Calculated properties

1. Sr-Rh-Pd-Ga compound SrRhPd2Ga4 in R-3m: r2SCAN meta-GGA energy above the ground-state hull 71 meV/atom, cohesive energy per atom 3.99 eV per atom, total DOS at the Fermi energy 0.41 per eV per atom, γ_band 7.84 mJ/(mol K²), ρ 7.70 g/cm³
2. Ca-Mg-Ag compound Ca3Mg2Ag in P4/mmm: r2SCAN meta-GGA energy above the ground-state hull 45 meV/atom, cohesive energy per atom 2.23 eV per atom, total DOS at the Fermi energy 0.80 per eV per atom, γ_band 11.28 mJ/(mol K²), ρ 2.63 g/cm³
3. Sc-Ni-Rh compound Sc4NiRh2 in R-3m: r2SCAN meta-GGA energy above the ground-state hull 30 meV/atom, cohesive energy per atom 5.25 eV per atom, total DOS at the Fermi energy 0.51 per eV per atom, γ_band 8.40 mJ/(mol K²), ρ 5.77 g/cm³
4. Y3Co2Si7 in Amm2: r2SCAN meta-GGA energy above the ground-state hull 44 meV/atom, cohesive energy per atom 5.17 eV per atom, total DOS at the Fermi energy 0.46 per eV per atom, γ_band 13.1 mJ/(mol K²), ρ 4.86 g/cm³
5. Sr-Ti-Ir compound SrTiIr in P4/nmm: r2SCAN meta-GGA energy above the ground-state hull 61 meV/atom, cohesive energy per atom 5.11 eV per atom, total DOS at the Fermi energy 1.10 per eV per atom, γ_band 7.80 mJ/(mol K²), ρ 7.02 g/cm³, formation energy per atom including spin-orbit coupling -0.575 eV per atom
6. cesium gadolinium copper sulfide CsGdCuS3 in Cmcm: r²SCAN+rVV10 energy above the ground-state hull 42 meV/atom, cohesive energy per atom 4.56 eV per atom, total DOS at the Fermi energy 0.44 per eV per atom, γ_band 6.24 mJ/(mol K²), ρ 4.73 g/cm³
7. Ni-Pd-Zn compound NiPd2Zn3 in P-3m1: r2SCAN meta-GGA energy above the ground-state hull 44 meV/atom, cohesive energy per atom 3.32 eV per atom, total DOS at the Fermi energy 0.49 per eV per atom, γ_band 6.96 mJ/(mol K²), ρ 9.79 g/cm³
8. CaNiGa5 in P4/mmm: r2SCAN meta-GGA energy above the ground-state hull 92 meV/atom, cohesive energy per atom 3.34 eV per atom, total DOS at the Fermi energy 0.29 per eV per atom, γ_band 4.76 mJ/(mol K²), ρ 6.15 g/cm³